{"compound": "Ba3In2O6", "space_group": "I4/mmm", "method": "r2SCAN, harmonic", "ratio of the lowest phonon gap's upper edge to its lower (1 if there is no gap) by r2SCAN": 1, "zero-point energy by r2SCAN [meV per atom]": 43.8, "vibrational entropy at 298 K by r2SCAN [J/(mol K)]": 324}
{"compound": "TlSe-type InTlS2", "method": "r2SCAN+rVV10, harmonic", "ratio of the lowest phonon gap's upper edge to its lower (1 if there is no gap) by r2SCAN": 1.37, "zero-point energy by r2SCAN [meV per atom]": 27.7, "vibrational entropy at 298 K by r2SCAN [J/(mol K)]": 168.0}
{"compound": "Ca3SbN", "space_group": "Pm-3m", "method": "r2SCAN, harmonic", "ratio of the lowest phonon gap's upper edge to its lower (1 if there is no gap) by r2SCAN": 1, "zero-point energy by r2SCAN [meV per atom]": 38.0, "vibrational entropy at 298 K by r2SCAN [J/(mol K)]": 151.0}
{"compound": "Fe2BaO4", "space_group": "Cmc2_1", "method": "harmonic phonons (r2SCAN, with PBEsol+U's Born charges)", "ratio of the lowest phonon gap's upper edge to its lower (1 if there is no gap) by r2SCAN": 1.09, "zero-point energy by r2SCAN [meV per atom]": 58.8, "vibrational entropy at 298 K by r2SCAN [J/(mol K)]": 167.3, "harmonic heat capacity at 298 K by r2SCAN [J/(mol K)]": 139.3}
{"compound": "Ba2Sc8Ni7Sb8S2", "space_group": "P-4m2", "method": "r2SCAN, harmonic", "ratio of the lowest phonon gap's upper edge to its lower (1 if there is no gap) by r2SCAN": 1, "zero-point energy by r2SCAN [meV per atom]": 31.9, "vibrational entropy at 298 K by r2SCAN [J/(mol K)]": 869}
{"compound": "GaWB", "space_group": "Cmcm", "method": "r2SCAN, harmonic", "ratio of the lowest phonon gap's upper edge to its lower (1 if there is no gap) by r2SCAN": 1.52, "zero-point energy by r2SCAN [meV per atom]": 56.2, "vibrational entropy at 298 K by r2SCAN [J/(mol K)]": 69.9}
{"compound": "Zr2Nb2Zn", "space_group": "I4/mmm", "method": "r2SCAN, harmonic", "ratio of the lowest phonon gap's upper edge to its lower (1 if there is no gap) by r2SCAN": 1, "zero-point energy by r2SCAN [meV per atom]": 26.7, "vibrational entropy at 298 K by r2SCAN [J/(mol K)]": 180.5}
{"compound": "ZnNa2Br4", "space_group": "Pnma", "method": "r2SCAN, harmonic", "ratio of the lowest phonon gap's upper edge to its lower (1 if there is no gap) by r2SCAN": 1.12, "zero-point energy by r2SCAN [meV per atom]": 21.2, "vibrational entropy at 298 K by r2SCAN [J/(mol K)]": 311.5}